Sb$_2$ScAlO$_6$ in R3m was studied in PBEsol, where its conventional cell volume (hexagonal axes, Z = 3) equals 384.4 Å³.
Within GFN1-xTB (tight binding), Ga8P3NAs4 in R3m is found to have a volume of the unit cell (hexagonal axes, Z = 3) of 1054 Å³.
the Sr-Au-In compound Sr$_2$Au$_6$In in Fm$\bar{3}$m was studied in r²SCAN-L, where its cell volume (36 atoms) equals 880.6 Å³ and its volume per atom equals 24.46 Å³.
RbKCuAs in P21/m was studied in r2SCAN, where its volume of the unit cell (Z = 2) equals 234.8 Å³ and its volume per atom equals 29.35 Å³.
YNi4Zn in Cmmm was studied in r2SCAN, where its unit cell volume equals 164.5 Å³ and its number of atoms in the cell equals 12.
Within LDA, K2WCl6 in Fm-3m is found to have a cell volume of 833.2 Å³ and a number of formula units Z of 4.
Pd$_3$PtP$_2$Te$_6$ in P$\bar{3}$m1 was studied in r2SCAN, where its conventional cell volume equals 282.2 Å³ and its number of atoms in the cell equals 12.
the Hf-Zr-Co-Ni compound HfZrCoNi in Amm2 was studied in r2SCAN, where its cell volume V equals 128.9 Å³ and its number of atoms in the cell equals 8.
Li$_6$AlP$_3$ (lithium aluminum phosphide) in Imm2 was studied in LAK, where its cell volume V equals 302.6 Å³, its number of atoms in the cell equals 20 and its volume per atom equals 15.13 Å³.
Sr$_2$Ag$_4$SbAs$_3$ in P$\bar{4}$m2 was studied in r2SCAN, where its unit cell volume equals 232.0 Å³ and its number of formula units Z equals 1.
Within r2SCAN, BaPtAs2 in Cmcm is found to have a unit-cell volume (Z = 4) of 376.1 Å³.
the Ta-Co-Ru compound Ta$_2$CoRu$_5$ in I4/mmm was studied in MACE-MPA-0 (machine-learned potential), where its unit cell volume equals 232.3 Å³, its number of atoms in the cell equals 16 and its volume per atom equals 14.52 Å³.